First-principles data

With r2SCAN+rVV10, we obtain for monoclinic MoTaS4 (Cm, #8) an effective mass of electrons along the crystallographic c axis of 0.50 mₑ, an electron effective mass me* along the b direction of 1.1 mₑ and an effective electron mass along a* of 17 mₑ.
With r2SCAN, we obtain for hexagonal SnYO2N (P63cm, #185) a mn* parallel to the (001) plane of 0.31 mₑ and an effective mass of electrons along the crystallographic c axis of 0.57 mₑ.